Calculations on Nb4Co4SiGe3 (P-43m, no. 215) with PET-OMat-S (machine-learned potential) yield a polycrystalline longitudinal elastic wave velocity v_l of 6.301 km s⁻¹, a polycrystalline transverse sound velocity of 3.470 km s⁻¹ and a θ_D from the mean sound velocity of 462.4 K. With r²SCAN+rVV10, we obtain for NH4At2 (P42/nmc) a magnetic moment per atom of 0.03 μB/atom. Calculations on the (101) face of CrSn2O4(PO4)2 (P-1, no. 2) with r²SCAN+rVV10 yield a semilocal ionisation potential IP = E_vac − E_V of 9.04 eV and a surface electron affinity at the semilocal level of 6.61 eV. With r²SCAN+rVV10, we obtain for CsCuHfTeSe2 (P2_1/m, no. 11) a main component V_zz of the EFG tensor at Te of 11.3 ×10²¹ V/m² and a η_Q(Te) of 0.84.